First-principles data

- Sc3ZnO (Pm-3m): r²SCAN unit cell volume 82.10 Å³, number of formula units Z 1
- Sn6Fe6Sc (No. 191): PBE cell volume 222.6 Å³, number of formula units Z 1
- Sn2Cd2NAs3 (No. 5): PBEsol conventional cell volume (16 atoms) 385.5 Å³
- AgLi3I4 (No. 38): r²SCAN conventional cell volume 537.1 Å³, number of formula units Z 2, volume per atom 33.57 Å³
- nickel metavanadate (No. 60): HSEsol cell volume V (36 atoms) 452.2 Å³
- Sn3Mn2La9 (No. 164): SG4 unit cell volume (Z = 1) 400.5 Å³
- molybdenum phosphide (No. 194): PBEsol cell volume 56.63 Å³, number of atoms in the cell 4
- Li2NaSb (No. 38): HSE06 volume of the unit cell 242.5 Å³, number of formula units Z 2
- In3PtAu2 (P4/mmm): LDA cell volume V 111.5 Å³, number of formula units Z 1
- CsCo(SeO4)2 (P-1): r²SCAN+U unit cell volume 197.0 Å³, number of formula units Z 1
- Ti3Ga (Pm-3n): r²SCAN cell volume V 129.8 Å³, number of atoms in the cell 8
- Al3BP4 (No. 25): PBEsol conventional cell volume (Z = 1) 143.8 Å³
- Pb3Se4 (No. 12): PET-OMAD-S (machine-learned potential) volume of the unit cell (14 atoms) 414.0 Å³, volume per atom 29.57 Å³
- W3Mg2O8 (No. 160): r²SCAN+U unit cell volume (hexagonal axes, 39 atoms) 447.7 Å³, volume per atom 11.48 Å³
- Sn2In4Ag2Au3Cu (No. 5): PBEsol unit-cell volume 526.0 Å³, number of atoms in the cell 24
- NiNbSrAs2 (No. 119): SCAN+rVV10 cell volume 203.8 Å³, number of formula units Z 2
- Ti2VHfN4 (No. 47): PET-MAD-S 1.6 (machine-learned potential) unit cell volume 79.27 Å³, number of formula units Z 1, volume per atom 9.909 Å³
- CoBN2 (No. 187): LDA (remark: doubtful: it relaxed to a cell whose proportions differ from the given one's by over 8%) unit cell volume (4 atoms) 39.21 Å³
- LiVMoCl6 (R3): r²SCAN+U volume of the unit cell (hexagonal axes, 27 atoms) 580.5 Å³
- Al2Ga3As2P3 (No. 8): PBE (remark: doubtful: the cell isn't fully relaxed) conventional cell volume 441.1 Å³, number of formula units Z 2, volume per atom 22.06 Å³
- Ba2SrCaSb2 (P-4m2): HSE06 unit-cell volume 234.8 Å³, number of atoms in the cell 6
- tungsten(VI) oxide (No. 129): PBE volume of the conventional unit cell (Z = 2) 112.7 Å³, volume per atom 14.09 Å³
- gadolinium oxyselenide (No. 164): r²SCAN volume of the unit cell (5 atoms) 90.20 Å³
- Sr2(BH4)I3 (Pm): r²SCAN cell volume 264.7 Å³, number of formula units Z 1
- L21 AlRh2Hf: PBEsol unit cell volume (Z = 4) 241.7 Å³
- molybdenum (No. 229): EAM (force field) volume of the conventional unit cell (2 atoms) 31.26 Å³
- Mo4TaTi (No. 38): PBE volume of the conventional unit cell (Z = 2) 193.8 Å³
- bridgmanite (magnesium metasilicate): PBEsol volume of the unit cell (Z = 4) 163.8 Å³, volume per atom 8.188 Å³
- AgPt3 (No. 187): HSE06 conventional cell volume 62.48 Å³, number of atoms in the cell 4, volume per atom 15.62 Å³
- MnCuTe4 (No. 10): r²SCAN+rVV10 unit cell volume 156.5 Å³, number of formula units Z 1
- ReCl4 (Cmmm): r²SCAN+rVV10 unit cell volume 457.2 Å³, number of formula units Z 4, volume per atom 22.86 Å³
- CdSn2Se3 (P-3m1): MACE-MPA-0 (machine-learned potential) unit cell volume 158.2 Å³, number of formula units Z 1